When alpha-Si3N4 is calculated with MACE-MPA-0 (machine-learned potential), the volume of the conventional unit cell (Z = 4) is 298.0 Å³.
We ran PBEsol on Sc4Cu3Pd (Cmmm) and found that its unit cell volume (Z = 2) is 267.3 Å³ and its volume per atom is 16.71 Å³.
When TeOF2 (Pca21) is calculated with r²SCAN+D3(BJ), the unit-cell volume (Z = 4) is 257.7 Å³.
We ran SevenNet-l3i5 (machine-learned potential) on Ga2Te3 (I41md) and found that its volume of the unit cell is 734.0 Å³, its number of formula units Z is 4 and its volume per atom is 36.70 Å³.
We ran r²SCAN+rVV10 on NaCdAcBr6 (P-31c) and found that its cell volume (Z = 2) is 597.1 Å³ and its volume per atom is 33.17 Å³.
When ordered CaGa1.5Al0.5 (Cm) is calculated with r²SCAN-L, the conventional cell volume is 252.5 Å³, the number of atoms in the cell is 12 and the volume per atom is 21.04 Å³.
We ran r2SCAN on NiGaSn (Cmce) and found that its conventional cell volume is 404.2 Å³ and its number of formula units Z is 8.
When Ti2RuAl (Fm-3m) is calculated with PET-OMat-S (machine-learned potential), the volume of the unit cell (16 atoms) is 246.6 Å³.
When TaVS5 (Pmm2) is calculated with PBE+D3(BJ), the unit cell volume is 166.6 Å³ and the number of formula units Z is 1.
When MgGa2GeO6 (R-3m) is calculated with r2SCAN, the unit cell volume (hexagonal axes) is 318.6 Å³, the number of formula units Z is 3 and the volume per atom is 10.62 Å³.
We ran PBEsol on CsCaN3O6 (R3) and found that its unit cell volume (hexagonal axes) is 503.2 Å³, its number of formula units Z is 3 and its volume per atom is 15.25 Å³.
When Al3InPAsSb2 (Cm) is calculated with MACE-MPA-0 (machine-learned potential), the volume of the unit cell is 430.4 Å³ and the number of formula units Z is 2.
When Rb2PtF6 (Fm-3m) is calculated with PBEsol, the unit-cell volume is 633.8 Å³ and the number of formula units Z is 4.
When wurtzite GaN is calculated with Tersoff (force field), the unit cell volume is 45.52 Å³ and the number of atoms in the cell is 4.
We ran PBEsol on HfSn3O8 (P-4m2) and found that its volume of the unit cell is 135.5 Å³, its number of formula units Z is 1 and its volume per atom is 11.29 Å³.
When MoReC2S2 (P2/m) is calculated with PBE, the unit cell volume (6 atoms) is 86.98 Å³.
When SnSi3 (Fmm2) is calculated with PET-MAD-S 1.6 (machine-learned potential), the volume of the conventional unit cell is 396.2 Å³ and the number of formula units Z is 4.
We ran r2SCAN on NbMoV8Si6 (I-42m) and found that its volume of the unit cell (32 atoms) is 429.7 Å³.
We ran r²SCANh on Li2ThTe3 (C2/m) and found that its unit cell volume is 716.9 Å³ and its number of atoms in the cell is 24.
When CaZn2P2 (P-3m1) is calculated with r²SCAN+rVV10, the cell volume V (Z = 1) is 93.95 Å³.
We ran r2SCAN on LuTa3O9 (P21/m) and found that its unit-cell volume is 317.6 Å³ and its number of formula units Z is 2.
We ran r²SCAN+rVV10 on MgNi5 (Cmmm) and found that its cell volume V (Z = 2) is 134.5 Å³.
When HgMg3Se3Te (P3m1) is calculated with PET-OMat-S (machine-learned potential), the volume of the unit cell is 235.1 Å³ and the number of formula units Z is 1.
When Ga2SbBr (P-6m2) is calculated with LDA, the unit-cell volume is 222.4 Å³ and the number of atoms in the cell is 8.